Calculated properties

neodymium nickel boride (Nd2NiB10) (space group #55) was studied in DFT-r2SCAN (remark: metallic, and in good metals electrons carry most of the heat), where its B/G equals 1.28, its longitudinal elastic wave velocity (vl) equals 8.27 km/s, its transverse sound velocity equals 5.12 km/s, its vm equals 5.64 km/s, its Debye temperature TD equals 776 K and its minimum lattice thermal conductivity κ_min equals 2.2 W/(m K). L12 TaRh3 (space group Pm-3m) was studied in DFT-r2SCAN, where its Ta 5d contribution to N(EF) in states per eV per Ta atom equals 0.18 and its Rh 4d contribution to N(EF) in states per eV per Rh atom equals 0.49. rubidium copper vanadium sulfide (Rb2CuVS4) (space group #70) (using the r2SCAN-rVV10 relaxed structure) was studied in HSE06 with spin-orbit coupling, where its theoretical smallest direct gap equals 2.59 eV. Within DFT-r2SCAN, RuCu intermetallic (space group #164) is found to have an enthalpy of formation of 0.15 eV/atom. Ca3BiP (space group P21/m) was studied in r2SCAN+rVV10, where its theoretical lowest direct bandgap including spin-orbit interaction equals 0.54 eV. Within vdW-DF, SrZnSi2N4 (space group I-4) is found to have a theoretical E_gap of 2.04 eV. Fe2CoPtNi2 intermetallic (space group #99) was studied in DFT-HSE06, where its net magnetic moment μ equals 1.68 μB/atom. AsBiC2Nb4 (space group #187) was studied in DFT-r2SCAN, where its imaginary part of the interband dielectric function at 0.5 eV equals 65, its imaginary part of the interband dielectric function at 0.75 eV equals 46, its imaginary part of the interband dielectric function at 1 eV equals 32, its imaginary part of the interband dielectric function at 1.25 eV equals 40, its imaginary part of the interband dielectric function at 1.5 eV equals 36 and its imaginary part of the interband dielectric function at 2 eV equals 22. potassium bismuth tungstate (KBiW2O8) (space group #15) was studied in DFT-r2SCAN, where its ε∞ equals 4.81, its phonon contribution to the static permittivity equals 26.7, its index of refraction (n) equals 2.19, its linear birefringence equals 0.034, its below-bandgap Fresnel reflectance equals 0.140 and its αel equals 22.1 Å³ per formula unit. AmN2O2Si2 (space group #1) was studied in DFT-r2SCAN, where its spin splitting between the valence band edges equals 3.75 eV and its opposite-spin CBM relative to the overall CBM equals 0.53 eV. Within DFT-r2SCAN, strontium plutonium oxide (Sr6PuO8) (space group #225) is found to have a minimum plutonium–oxygen bond distance d_min of 2.24 Å and a minimum strontium–oxygen bond distance d_min of 2.56 Å. Within r2SCAN+rVV10, Mg2GaPN4 (space group Pmn21) is found to have an effective mass of electrons of 0.33 m₀. Within DFT-r2SCAN, terbium cobalt boride (TbCo2B2) (space group #139) is found to have a per cent change in a-axis length for a unit-cell volume change of 1 per cent of 0.23 and a per cent change in c-axis length for a unit-cell volume change of 1 per cent of 0.53. Li4IrO5 (space group P-1) was studied in DFT-r2SCAN, where its Weiss constant θ equals -187 K. Within r2SCAN with HSE06 band edges, Ge on Ga's site in AgGaGeS4 (space group I-4) is found to have a zero-phonon line energy E_ZPL for capture of a hole by the defect with charge 0 of 2.16 eV, a structural relaxation energy after a defect of charge 0 captures a hole of 0.65 eV, an average vibrational quantum for hole capture by a center of charge 0 of 33 meV, a Huang–Rhys factor (lower bound) for hole capture in the 0 charge state of 19.7, a classical energy barrier for hole capture by multiphonon emission at charge 0 of 0.88 eV and a PL band maximum ħω_max for radiative capture of a VBM hole in charge state 0 of 1.51 eV. Within DFT-r2SCAN, AlAs2Ga4Sb3 (space group #44) (under biaxial strain of +2% in the (100) plane) is found to have a V/N of 27.2 Å³ per atom.